DFT results

Ti4IrN2 (Cmcm) was studied in DFT (r2SCAN), where its maximum ρλ over the transport axes equals 34.6 ×10⁻¹⁶ Ω m². Within DFT (r2SCAN), Ba2LaMg (P4mm) is found to have a maximum ρλ over the transport axes of 122 ×10⁻¹⁶ Ω m² and a spin polarisation of the current of 14 %. Fe4Pd5Cu (P4/mmm) was studied in DFT (r2SCAN), where its maximum ρλ over the transport axes equals 12.9 ×10⁻¹⁶ Ω m² and its spin polarisation of the current equals 48 %. Rh3PdSi2 (Pmc2_1) was studied in DFT (r2SCAN), where its maximum ρλ over the transport axes equals 23.7 ×10⁻¹⁶ Ω m². Within DFT (r2SCAN), Sc3ZrO (Cm) is found to have a maximum ρλ over the transport axes of 66.5 ×10⁻¹⁶ Ω m². Within DFT (r2SCAN), Y2CoGe (Amm2) is found to have a maximum ρλ over the transport axes of 46.1 ×10⁻¹⁶ Ω m² and a spin polarisation of the current of -28 %. PdZr2Te4 (C2/m) was studied in r2SCAN+rVV10, where its maximum ρλ over the transport axes equals 66.1 ×10⁻¹⁶ Ω m². Within DFT (r2SCAN), Gd2SnH2 (I4/mmm) is found to have a maximum ρλ over the transport axes of 135 ×10⁻¹⁶ Ω m².